Calculated properties

[r²SCAN] La2Pd6Ge3 (P-62m): interband ε2 (3 eV) = 12, interband ε2 (5 eV) = 6.9
[r²SCAN] InAl2N2As (#8), substitutional P on the N site (site 1 of 4), 1 in 12: substitution energy = 0.6 eV
[r²SCAN] YPd2B2C (I4/mmm): bulk modulus = 183 GPa
[r2SCAN shifted to the HSE06 gap] Na2LiCuF6 (#14): onset of direct absorption at 1 per μm = 4.25 eV, calculated onset above band gap = 0.07 eV, onset of direct absorption at 10 per μm = 4.84 eV, direct absorption at 589 nm = 0.00 per μm, efficiency of an ideal solar cell 0.5 μm thick by direct absorption = 0.0 %
[r2SCAN shifted to the HSE06 gap] BaSbF7 (#14): refractive index at long wavelengths = 1.49, electronic permittivity = 2.21, refractive index at 589 nm = 1.50, birefringence at long wavelengths = 0.017, birefringence at 589 nm = 0.018, Abbe number = 80
[r²SCAN] Mg6Ir (Cmcm), (001) surface, ending in 2 Mg over Mg: work function = 3.5 eV
[r2SCAN+rVV10] cubic LaPt2(100)/rhombohedral LaCuO2(01-12) stack (remark: this method failed a lab check: work of separation): work of separation = 1.43 J/m²
[GGA-PBEsol] Sb3Se2 (#166), -3.6% biaxial strain in the (0001) plane: density of states within about 0.2 eV of the Fermi level = 0.499 states/eV per atom, mean in-plane stress, positive in tension = -2.199 GPa
[an optimally tuned hybrid (PBE-based)] CdZnSi2P4 (#82): tuned share of exact exchange at short range = 22.7 %, spread of the Wannier function that it's tuned on = 3.07 Å²
[r²SCAN] Ti2MoSb (#123): calculated band gap = 0.0 eV
[HSE06] TiRuW2N4 (#38): formation energy = -0.5 eV/atom
[r2SCAN+rVV10 with dielectric-dependent hybrid r2SCAN band edges] zinc-blende ZnTe(100) grown on cubic GaSb(100), fit 2: valence offset (film less substrate) = -0.62 eV [experimental value: the interface of GaSb with ZnTe: valence band offset = 0.34 eV (GaSb's edge is the higher, (110) face, crystalline ZnTe on GaSb(110), photoemission)]
[r²SCAN] BaPtZnIn2 (#129): states at the Fermi level per eV per atom of its element (Ba 5d) = 0.74, states at the Fermi level per eV per atom of its element (Pt 5d) = 0.28, states at the Fermi level per eV per atom of its element (Zn 3d) = 0.011, states at the Fermi level per eV per atom of its element (In 5s) = 0.055, states at the Fermi level per eV per atom of its element (In 5p) = 0.77
[GGA-PBEsol] Ni7Ge (Fm-3m), +2.4% biaxial strain in the (001) plane: magnetic moment = 0.3 μB/atom
[r2SCAN+rVV10] HgSnS (#11): elastic constant (C44) = 7.0 GPa, elastic constant (C55) = 10.3 GPa, elastic constant (C66) = 13.8 GPa, elastic constant (C15) = -3.9 GPa, elastic constant (C25) = 5.5 GPa, elastic constant (C35) = 2.5 GPa
[r2SCAN+rVV10] SrCaNiGa (#160): Poisson ratio = 0.40, density = 3.66 g/cm³, hydrostatic bulk modulus = 25.4 GPa